{"compound": "MnRhTiTe4", "space_group": "P1", "method": "r2SCAN", "μ_0M_s [T]": 0.050, "spin polarization P at the Fermi energy [%]": 22}
{"compound": "CaCuAs2", "space_group": "Pnma", "method": "r2SCAN", "bare intraband plasma frequency ħω_p [eV]": 3.24, "minimum unscreened ħω_p over polarizations [eV]": 2.12, "lowest bulk plasmon energy [eV]": 15.54, "solar absorptivity of the opaque material [%]": 56, "luminous transmittance of a 10 nm thick film [%]": 48, "energy width ΔE of the hyperbolic window [eV]": 0.00}
{"compound": "ZrMo2O8", "space_group": "Pmn21", "system": "+2% uniaxial strain along [001]", "method": "PBEsol", "frequency of the lowest Γ-point optical mode (negative values denote imaginary frequencies) [cm^-1]": 30.49, "average high-frequency dielectric constant": 3.734, "polarization-averaged long-wavelength refractive index": 1.932}
{"compound": "O6Sc2Te", "space_group": "P321, no. 150", "method": "r²SCANh, of the electrons alone, at long wavelengths", "Δn": 0.053, "optical refractive index": 1.954}
{"compound": "BiPt3Sn2", "space_group": "Cmcm, no. 63", "system": "119Sn Mössbauer spectrum", "method": "r2SCAN", "tin isomer shift referenced to SnO2 or CaSnO3 [mm/s]": 1.76, "QS(Sn) [mm/s]": -0.43, "tin electric field gradient (V_zz) [×10²¹ V/m²]": 5.11, "η_Q(Sn)": 0.21}
{"compound": "BiGaO3", "space_group": "P4mm, no. 99", "method": "vdW-DF", "electron band mass [m0]": 0.37}
{"compound": "BaPb3", "space_group": "R-3m, no. 166", "method": "r2SCAN", "shortest Pb–Pb distance [angstrom]": 3.19, "nearest-neighbour bond length d(Ba–Pb) [angstrom]": 3.68}
{"compound": "PtSi(101)/ZrSe3(001) stack", "method": "r²SCAN+rVV10 with HSE06 band edges", "remark": "this method failed a lab check: a barrier's change between two metals on one substrate", "Schottky barrier Φ_n [eV]": 0.20, "Schottky barrier Φ_p [eV]": 0.75}
{"compound": "BaYFeO4", "space_group": "Pnma", "method": "r²SCAN+U", "bulk elastic modulus [GPa]": 140}
{"compound": "C2N4O4S3", "space_group": "C2/c, no. 15", "system": "biaxial ε_∥ = -2%, (001) plane", "method": "DD-r²SCANH", "calculated E_g (direct) [eV]": 3.958}
{"compound": "AlCe4O16Si3", "space_group": "P-4m2, no. 115", "method": "r2SCAN", "V/N [Å³ per atom]": 13}
{"compound": "AlAs", "system": "Si dopant on an Al site complexed with a Te dopant on an As site", "method": "HSE06", "transition level ε(+2/0) measured from the VBM [eV]": 1.30, "transition level ε(+2/0) measured down from the CBM [eV]": 0.79}